Calculated properties

I4/mmm In(001) on I4/mcm Ba3TiS5(001)
functional: r²SCAN+rVV10
remark: this method failed a lab check: work of separation
interface separation energy: 0.647 J/m²

Hf2Ge(112)/CoSi(111)
functional: r²SCAN+rVV10
interface separation energy: 4.06 J/m²
minimum distance across the interface d_min: 2.21 Å
contact potential difference V_CPD: -1.36 eV

β-W(110)/InGaSb2(112) [zincblende (110)]
functional: r²SCAN+rVV10
remark: this method failed a lab check: work of separation
interface separation energy: 2.59 J/m²

Im-3m W(100) on Fm-3m RbH(100)
functional: r²SCAN+rVV10
remark: this method failed a lab check: work of separation
interface separation energy: 1.05 J/m²

Pd2Si(10-10)/ZrSi2(001), fit 3
functional: r²SCAN+rVV10
interface separation energy: 2.94 J/m²
minimum distance across the interface d_min: 2.32 Å
contact potential difference V_CPD: 0.238 eV

cubic LaAlO3(110)/CdZnTe2(100) [zincblende (110)]
functional: r²SCAN+rVV10
interface separation energy: 0.41 J/m²
minimum distance across the interface d_min: 2.24 Å
dipole potential step across the interface: -0.66 eV

Ce(111) on TiSi-ended Ti5Si3(10−11) (Mn5Si3 structure)
functional: r²SCAN+rVV10
work of interfacial separation per unit area: 2.96 J/m²
adhesion work (no more than twice the surface energy of the metal): 2.87 J/m²
contact angle: 0 deg
interface spacing: 1.67 Å

Ca2SnO4(010)/MgAl2Se4(0001)
functional: r²SCAN+rVV10
interface separation energy: 0.34 J/m²
minimum distance across the interface d_min: 3.13 Å
dipole potential step across the interface: -0.02 eV

P21/c Bi2O3(11-1) on P63/mmc GaSe(0001)
functional: r²SCAN+rVV10
interface separation energy: 0.280 J/m²
minimum distance across the interface d_min: 3.36 Å
dipole potential step across the interface: -0.0769 eV

RhSi(110) covered by Na(110)
functional: r²SCAN+rVV10
work of interfacial separation per unit area: 1.56 J/m²
adhesion work (no more than twice the surface energy of the metal): 0.53 J/m²
contact angle: 0 deg
interface spacing: 1.74 Å

TiAlN2(001) [rock salt (100)]/Rh(100)
functional: r²SCAN+rVV10
interface separation energy: 3.93 J/m²
minimum distance across the interface d_min: 2.09 Å
contact potential difference V_CPD: -3.41 eV

NiAl(110)/Sb2AsS2(20-1)
functional: r²SCAN+rVV10
remark: this method failed a lab check: work of separation
interface separation energy: 0.79 J/m²

Fm-3m NaF(100) on Fm-3m Li2Te(110), fit 3
functional: r²SCAN+rVV10
interface separation energy: 0.278 J/m²
minimum distance across the interface d_min: 1.91 Å
dipole potential step across the interface: -1.79 eV

P-3m1 TiSe2(0001) on Pbam PbZrO3(011)
functional: r²SCAN+rVV10
remark: this method failed a lab check: work of separation
interface separation energy: 0.28 J/m²

Ag(100)/Ca4Bi2O(001)
functional: r²SCAN+rVV10
remark: this method failed a lab check: work of separation
interface separation energy: 1.06 J/m²

Fd-3m LuIr2(100) on I-42m Cu2HgGeS4(001)
functional: r²SCAN+rVV10
remark: this method failed a lab check: work of separation
interface separation energy: 2.49 J/m²

NiAs(10-10)/Ba3MgNb2O9(11-20)
functional: r²SCAN+rVV10
remark: this method failed a lab check: work of separation
interface separation energy: 0.64 J/m²

tetragonal MoO2(100)/Zn2PN3(100)
functional: r²SCAN+rVV10
remark: this method failed a lab check: work of separation
interface separation energy: 0.851 J/m²

Fm-3m Au(111) on R-3m KLaO2(10-14), fit 2
functional: r²SCAN+rVV10
remark: this method failed a lab check: work of separation
interface separation energy: 0.750 J/m²

I41/amd Mo2N(100) on R-3m B6O(10-11)
functional: r²SCAN+rVV10
remark: this method failed a lab check: work of separation
interface separation energy: 3.39 J/m²

Pt(100)/InGaSb2(001) [zincblende (100)]
functional: r²SCAN+rVV10
remark: this method failed a lab check: work of separation
interface separation energy: 3.13 J/m²

Rb3AuO(100)/Rb2O(100), fit 2
functional: r²SCAN+rVV10
interface separation energy: 0.604 J/m²
minimum distance across the interface d_min: 2.53 Å
dipole potential step across the interface: 0.634 eV

YMg(100)/BaO(100), fit 2
functional: r²SCAN+rVV10
remark: this method failed a lab check: work of separation
interface separation energy: 1.03 J/m²

Ba3In2O6(001)/AlSb(110)
functional: r²SCAN+rVV10
interface separation energy: 1.08 J/m²
minimum distance across the interface d_min: 1.76 Å
dipole potential step across the interface: -1.96 eV